Calculated properties

| compound | space group | functional | result |
|---|---|---|---|
| Li2NpSnBr8 | P-1 | r2SCAN+U | unit cell volume (Z = 1) 393.7 Å³; volume per atom 32.81 Å³ |
| CrO<sub>6</sub>TeTm | #163 | PBE+U | unit cell volume 223.2 Å³; number of formula units Z 2 |
| TaW | #65 | r2SCAN meta-GGA | unit cell volume (Z = 2) 67.12 Å³ |
| Al<sub>2</sub>MgS<sub>4</sub> | #82 | HSEsol | unit cell volume (14 atoms) 305.2 Å³; volume per atom 21.80 Å³ |
| GdNi | Cmcm | PBE+D3 | unit cell volume 156.7 Å³; number of formula units Z 4; volume per atom 19.59 Å³ |
| Al<sub>2</sub>Ge<sub>2</sub>Sr | #164 | r2SCAN+rVV10 | unit cell volume 114.5 Å³; number of atoms in the cell 5 |
| Ag<sub>3</sub>AsSe<sub>4</sub> | #215 | TPSS | unit cell volume 214.5 Å³; number of atoms in the cell 8 |
| LaYRu | P21/c | r2SCAN meta-GGA | unit cell volume (Z = 4) 351.6 Å³; volume per atom 29.30 Å³ |
| cubic FLaO | #216 | GGA-PBE | unit cell volume (12 atoms) 194.2 Å³ |
| ordered Hf<sub>0.5</sub>Zr<sub>0.5</sub>SnTe<sub>4</sub> | #119 | r2SCAN+SOC | unit cell volume (24 atoms) 844.2 Å³ |
| I<sub>4</sub>Li<sub>2</sub>Mn | #121 | r2SCAN+U+rVV10 | unit cell volume 493.5 Å³; number of formula units Z 2 |
| Cu2In6O5Br5 | Pmmn | r2SCAN meta-GGA | unit cell volume (36 atoms) 777.6 Å³; volume per atom 21.60 Å³ |
| S<sub>2</sub>W | #194 | CHGNet 0.3.0+D3(BJ) (machine-learned potential) | unit cell volume (Z = 2) 106.6 Å³ |
| H<sub>6</sub>Li<sub>3</sub>Mn | #148 | r2SCAN meta-GGA | unit cell volume (hexagonal axes, Z = 6) 493.2 Å³ |
| AgAuC<sub>2</sub>Ir<sub>2</sub>Lu<sub>4</sub> | #139 | HSE06 hybrid DFT | unit cell volume (Z = 2) 365.2 Å³; volume per atom 18.26 Å³ |
| Mg<sub>2</sub>Pd<sub>5</sub>Si<sub>2</sub>Sn | #127 | r2SCAN meta-GGA | unit cell volume 326.2 Å³; number of formula units Z 2 |
| NaNbO<sub>3</sub> | #13 | r2SCAN meta-GGA | unit cell volume 567.2 Å³; number of atoms in the cell 40 |
| Sr3In2As4 | Pnnm | r2SCAN+rVV10 | unit cell volume (Z = 2) 513.4 Å³ |
| S<sub>6</sub>Sc<sub>2</sub>SrTi | #14 | r2SCAN meta-GGA | unit cell volume 1735 Å³; number of atoms in the cell 80 |
| BaO<sub>9</sub>Sn<sub>3</sub>Sr<sub>2</sub> | #65 | GGA-PBE | unit cell volume (Z = 2) 423.9 Å³ |
| Bi<sub>2</sub>Cu<sub>2</sub>SbSn | #8 | GGA-PBEsol | unit cell volume 287.2 Å³; number of formula units Z 2 |
| Ac<sub>2</sub>N<sub>4</sub>Pa | #55 | r2SCAN meta-GGA | unit cell volume (Z = 2) 251.3 Å³ |
| BeSeTe<sub>3</sub>Zn<sub>3</sub> | #38 | GGA-PBEsol | unit cell volume 399.4 Å³; number of atoms in the cell 16 |
| Li2PaTi2S6 | C2/m | r2SCAN meta-GGA | unit cell volume (22 atoms) 428.3 Å³ |
| AcN<sub>3</sub>Zn<sub>3</sub> | #148 | HSE06 hybrid DFT | unit cell volume (hexagonal axes) 606.5 Å³; number of formula units Z 6 |
| CdSe | #136 | PBEsol+D3 | unit cell volume 228.5 Å³; number of atoms in the cell 8 |
| Cd<sub>2</sub>GaLiTe<sub>4</sub> | #121 | r2SCAN meta-GGA | unit cell volume 520.2 Å³; number of atoms in the cell 16 |
| InTi4N5 | R-3m | r2SCAN meta-GGA | unit cell volume (hexagonal axes) 330.6 Å³; number of atoms in the cell 30 |
| Mg3HgTe4 | Pm | SevenNet-l3i5 (machine-learned potential) | unit cell volume 282.6 Å³; number of atoms in the cell 8 |
| MgCoS2 | P21/m | r2SCAN+rVV10 | unit cell volume 1187 Å³; number of formula units Z 18 |
| Fe<sub>2</sub>GeO<sub>5</sub> | #26 | HSE06 hybrid DFT | unit cell volume (32 atoms) 502.4 Å³ |
| CoGaIrSc | #216 | BEEF-vdW | unit cell volume (16 atoms) 233.1 Å³ |